{"compound": "rhombohedral PuZrF6", "space_group": "R-3m", "method": "r²SCAN+U", "average Bader volume per Pu atom [Å3]": 23.9, "average Bader volume per Zr atom [Å3]": 10.2, "average Bader volume per F atom [Å3]": 17.9}